Task: estimate the r2SCAN result for the ZrAs/4H-SiC(000-1) interface.
Answer: interface energy 2.03 J/m²

Q: What does r2SCAN give for the Hf2Au/AlSb(001) interface?
A: The interface energy is 0.76 J/m².

Task: estimate the r2SCAN result for the V5Si3/AlSb(110) interface.
Answer: interface energy 1.76 J/m²

Q: What does r2SCAN give for Mo on BAs(001)?
A: The interface energy is 1.50 J/m².

Q: What does r2SCAN give for the ReSi/Ge(001) interface?
A: The interface energy is 1.54 J/m².

Task: estimate the r2SCAN result for the La3In/β-Ga2O3(001) interface.
Answer: interface energy -4.77 J/m²

Q: What does r2SCAN give for the Ir2Si/c-BN(110) interface?
A: The interface energy is 3.05 J/m².

Task: estimate the r2SCAN result for the PtSi/InP(001) interface.
Answer: interface energy 0.74 J/m²

Task: estimate the r2SCAN result for the Ir2Si/Si(001) interface, with interfacial Sn.
Answer: interface energy 0.04 J/m²

Q: What does r2SCAN give for TiAl on GaSb(110)?
A: The interface energy is 0.69 J/m².

Task: estimate the r2SCAN result for the ScSn2/Cd2SeTe(001) interface.
Answer: interface energy -0.55 J/m²

Q: What does r2SCAN give for Cd on CdSe(000-1)?
A: The interface energy is 0.302 J/m².